DFT results

MnPd<sub>3</sub>Cu<sub>4</sub> (Immm)
functional: r2SCAN
total magnetic moment per formula unit: 0.00 μB

Y<sub>2</sub>TiN<sub>3</sub> (P-3m1)
functional: r2SCAN
total magnetic moment per formula unit: 0.00 μB

Sc3Bi (Pm-3m)
functional: r2SCAN
total spin moment: 3.43 μB/formula unit

Ba<sub>2</sub>Mg<sub>14</sub>Al<sub>3</sub> (R-3m)
functional: r2SCAN
magnetic moment per formula unit: 0.00 μB

UAu<sub>2</sub>Cd<sub>2</sub> (I4/mmm)
functional: PBE
magnetic moment: 0.00 μB per formula unit

Fe2PdPt (P3m1)
functional: r2SCAN
remark: another spin order may be lower
total magnetic moment: 6.61 μB per formula unit

C<sub>12</sub>H<sub>14</sub>Cu<sub>3</sub>N<sub>16</sub>O<sub>6</sub> (P-1)
functional: r2SCAN+rVV10
net magnetisation: 3.00 μB per formula unit

MoFeCoGe (F-43m)
functional: PBEsol
remark: another spin order may be lower
net magnetisation: 2.71 μB per formula unit

Bi<sub>2</sub>RuAlO<sub>6</sub> (R-3)
functional: TPSS
remark: another spin order may be lower
net magnetic moment: 1.01 μB/formula unit

Eu2SeF2 (P-3m1)
functional: r2SCAN+rVV10
net magnetisation: 14.0 μB per formula unit

Th5N4H8 (P-1)
functional: r2SCAN
magnetic moment: 0.00 μB per formula unit

Ru2Ge (P63/mmc)
functional: LAK
remark: another spin order may be lower
total spin moment: 1.57 μB/formula unit

Mg2Se3S (R-3)
functional: SCAN
magnetic moment: 0.00 μB/formula unit

Co<sub>2</sub>Cu<sub>2</sub>Al (I4/mmm)
functional: PBEsol
remark: another spin order may be lower
total magnetic moment: 1.44 μB/formula unit

Si<sub>5</sub>P<sub>3</sub>H (R3m)
functional: r2SCAN
total spin moment per formula unit: 0.00 μB

Sr<sub>3</sub>YbNiO<sub>6</sub> (C2/c)
functional: r2SCAN+U
remark: the magnetic order is undecided
net magnetic moment: 0.00 μB per formula unit